Calculated properties

Formula, Space group, Method, Result
CrRuSiV, F-43m, DFT-r2SCAN, elastic constant (C11) 356 GPa; elastic constant (C12) 172 GPa; elastic constant (C44) 137 GPa
As4Pt4Sr3, Pmmm, DFT-r2SCAN, elastic constant (C11) 109 GPa; elastic constant (C12) 44.5 GPa; elastic constant (C13) 61.9 GPa; elastic constant (C22) 170 GPa; elastic constant (C23) 89.0 GPa; elastic constant (C33) 184 GPa
MnO6Si2Sr, C2/c, r2SCAN+U, elastic constant (C46) -6.9 GPa
AuGeMg, F-43m, DFT-r2SCAN, elastic constant (C11) 109 GPa; elastic constant (C12) 70.3 GPa; elastic constant (C44) 34.3 GPa
Cu2La2Mg3, C2/m, DFT-r2SCAN, elastic constant (C44) 26.2 GPa; elastic constant (C55) 17.1 GPa; elastic constant (C66) 33.9 GPa; elastic constant (C15) 4.4 GPa; elastic constant (C25) -8.1 GPa; elastic constant (C35) 0.7 GPa
Ta2Te6V, C2/m, r2SCAN+rVV10, elastic constant (C46) 13.1 GPa
TaFe4Ir, F-43m, DFT-r2SCAN, elastic constant (C11) 306 GPa; elastic constant (C12) 158 GPa; elastic constant (C44) 109 GPa
Al5Ba2Cu5, Amm2, DFT-r2SCAN, elastic constant (C44) 36.3 GPa; elastic constant (C55) 61.3 GPa; elastic constant (C66) 40.4 GPa